Simulation summary

compound; space group; system; method; remark; result
barium magnesium silicide Ba5Mg18Si13; P-62m; (10-10)-oriented surface, terminated by Ba over Si; r²SCAN; -; work function 2.41 eV
HfTa3Mn3Fe4Zn; P3m1; -; r²SCAN; -; bulk modulus 145 GPa
Ba4Cd2AsP3; Cm; -; r²SCAN; doubtful: two programs disagree under PBEsol; hole effective mass (harmonic mean over directions) 0.579 mₑ
(H3O)ClO4; P21/c; -; r2SCAN+rVV10; -; "electron occupation of the 1s subshell per hydrogen atom 0.4; DOS-weighted average of E − E_VBM over occupied H 1s states -8.23 eV; electron occupation of the 3p subshell per chlorine atom 1.4; DOS-weighted average of E − E_VBM over occupied Cl 3p states -7.06 eV; electron occupation of the 2p subshell per oxygen atom 4.7; DOS-weighted average of E − E_VBM over occupied O 2p states -3.27 eV"
RbHg2BSe4; I222; -; r2SCAN+rVV10 shifted to the HSE06 gap; -; "a-axis refractive index at 589 nm 3.34; real part of the refractive index for E ∥ b at 589 nm 2.87; refractive index n_c at 589 nm 2.53"
Co-Ir-Pt compound Co6IrPt; P-6m2; -; r²SCAN; -; "bare intraband plasma frequency ħω_p 5.50 eV; smallest eigenvalue of the unscreened plasma frequency tensor 5.10 eV; localised surface plasmon Q factor (−ε_1/ε_2) for 633 nm light 0.17; solar-weighted absorptance of an optically thick sample 32 %; visible transmittance T_vis at a film thickness of 10 nm 10 %; hyperbolic window width 0.00 eV"
sodium thallium neptunium sulfide NaTl3Np3S8; R-3m; -; r2SCAN+rVV10; -; "spin splitting between the valence band edges 0.00 eV; width of the fully spin-polarized energy window above the CBM 0.11 eV"
potassium indium telluride KInTe2; I4/mcm; -; r2SCAN+SOC; The undoped crystal's own electrons and holes change the coefficient by 10 μV/K or more up to 10¹⁸ per cm³ at 900 K, and the second set's often at heavier doping and lower temperature too. Those values hang on the gap, and on giving electrons and holes the same relaxation time. r2SCAN usually makes a gap too narrow. HSE06 gives these bands a gap of 1.58 eV; S (undoped, 900 K) -392 uV/K
silicon dioxide (SiO2); C2/c; -; r2SCAN shifted to the HSE06 gap; -; "direct absorption onset at α = 1 μm⁻¹ 9.11 eV; calculated absorption onset relative to the band gap 1.50 eV; direct absorption onset at α = 10 μm⁻¹ 9.57 eV; α_direct at λ = 589 nm 0.00 per μm; ideal PCE at 0.5 μm absorber thickness (direct transitions only) 0.0 %"
Li2TlAsI6; R-3; ε_[0001] = +2%, uniaxial; MS-B86bl; -; calculated bandgap 2.35 eV
strontium tungsten fluoride SrWF5; C2/c; -; r2SCAN+U; -; W spin moment magnitude (with SOC) 1.44 μB
magnesium cadmium zinc oxide Mg6CdZnO8; P4/mmm; electrons as charge carriers; r2SCAN+SOC; -; "Seebeck coefficient α for a doping density of 1e+18/cm³ at 600 K -428 uV/K; Seebeck coefficient α for a doping density of 1e+19/cm³ at 600 K -236 uV/K; Seebeck coefficient α for a doping density of 1e+20/cm³ at 600 K -82 uV/K"